Computed values

crystal & symmetry & theory & result \\
\hline
L21 ZnCo2Ge & - & DFT (r2SCAN) & unit cell volume (Z = 4) 182.5 Å³ \\
Ti3S5Se & P3m1 & rVV10 & unit cell volume 180.6 Å³; number of atoms in the cell 9 \\
Ca2Mg4Ta3N9 & P1 & DFT (r2SCAN) & unit cell volume (Z = 1) 207.0 Å³ \\
wurtzite beryllium monosulfide & - & DFT-PBEsol & unit cell volume 56.81 Å³; number of atoms in the cell 4 \\
DyGdNi2 & Pm & PBE+U & unit cell volume (Z = 3) 242.8 Å³ \\
Nb4Co & I4/m & PET-OMat-S (machine-learned potential) & unit cell volume 168.4 Å³; number of atoms in the cell 10; volume per atom 16.84 Å³ \\
Cr4O5(OH)3 & Cm & r2SCAN+U & unit cell volume (Z = 2) 244.5 Å³ \\
Pb2Sn2SSe3 & Pmm2 & DFT-PBEsol & unit cell volume (8 atoms) 212.9 Å³; volume per atom 26.62 Å³ \\
Li2CoCrO4 & R-3m & PBE+U & unit cell volume (hexagonal axes, Z = 3) 206.6 Å³ \\
Sr3W2O9 & R-3c & PET-MAD-S 1.6 (machine-learned potential) & unit cell volume (hexagonal axes) 1117 Å³; number of atoms in the cell 84; volume per atom 13.30 Å³ \\
BaPd5 & P6/mmm & r2SCAN+rVV10 & unit cell volume 114.6 Å³; number of formula units Z 1; volume per atom 19.09 Å³ \\
rhombohedral graphite (C) & R-3m & GFN1-xTB (tight binding) & unit cell volume (hexagonal axes) 51.32 Å³; number of atoms in the cell 6 \\
Si3CGe2 & I-4m2 & DFT-PBE & unit cell volume (12 atoms) 211.2 Å³; volume per atom 17.60 Å³ \\
WC-type tungsten mononitride & - & DFT-PBE & unit cell volume (Z = 1) 20.75 Å³ \\
Na3InI6 & R-3 & PET-OMAD-S (machine-learned potential) & unit cell volume (hexagonal axes) 1122 Å³; number of atoms in the cell 30 \\
Pt3Zn3As2 & Pmm2 & DFT-PBEsol & unit cell volume 122.8 Å³; number of atoms in the cell 8; volume per atom 15.35 Å³ \\